Computed values

Al6TeSe5, nanosheet by WC -> conduction band minimum below the vacuum level 3.32 eV
inverse perovskite Ca3SnO, (210)-oriented surface, top layer CaSn, then Ca2O, from the bulk band edges by HSE06 -> conduction band minimum below the vacuum level 2.84 eV
CuSb2F12 [P-1], (100)-oriented surface, top layer F, then F, from the bulk band edges by HSE06 -> conduction band minimum below the vacuum level 6.69 eV
GaTaO4 [C2/m], (110)-oriented surface, 3.6 Å thick layer by HSE12s -> conduction band minimum below the vacuum level 3.13 eV
Sr2PtIrO6 [C2/m], (110)-oriented surface, top layer O, then Sr, from the bulk band edges by HSE06 -> conduction band minimum below the vacuum level 4.53 eV
CsSbClF3 [I-42m], (101)-oriented surface, top layer half a plane of F, then half a plane of F and F, from the bulk band edges by HSE06 -> conduction band minimum below the vacuum level 2.51 eV
dittmarite-type KH2MnPO5, (100)-oriented surface, 8.5 Å thick layer by LDA+U (remark: not the ground state) -> conduction band minimum below the vacuum level 2.57 eV
Sr3Ti2VO9 [C2/m], (110)-oriented surface, top layer half a plane of O, then SrVO, from the bulk band edges by HSE06 -> conduction band minimum below the vacuum level 4.23 eV
BiAsS3 [Pnma], (001) surface, ending in S over Bi, from the bulk band edges by HSE06 -> conduction band minimum below the vacuum level 4.41 eV
Na3LuCl6 [R-3], (10-10)-oriented surface, 8.1 Å thick layer by PBEsol -> conduction band minimum below the vacuum level 2.31 eV
NbCoGe [F-43m], (110)-oriented surface, 10.0 Å thick layer by HISS -> conduction band minimum below the vacuum level 4.01 eV
CdHgOSe [Pca21], (100)-oriented surface, 16.7 Å thick layer by LDA -> conduction band minimum below the vacuum level 5.46 eV
Li3LaAs2 [P-3m1], (10-10)-oriented surface, 7.5 Å thick layer by vdW-DF2 -> conduction band minimum below the vacuum level 3.62 eV
RbEr2Cu3S5 [Cmcm], (001)-oriented surface, top layer half a plane of RbCuS, then S, from the bulk band edges by HSE06 (remark: 4f levels left out) -> conduction band minimum below the vacuum level 2.06 eV
SrAg2TiS4 [I222], (001)-oriented surface, top layer Ag, then 2 S, from the bulk band edges by HSE06 -> conduction band minimum below the vacuum level 4.07 eV
UTe4Br5 [P-1], (011)-oriented surface, top layer Te, then Te, Te (out of Te2Br), Te, Te, TeBr (out of Te2Br), TeBr, Te and 2 Br, from the bulk band edges by r2SCAN+rVV10 -> conduction band minimum below the vacuum level 4.10 eV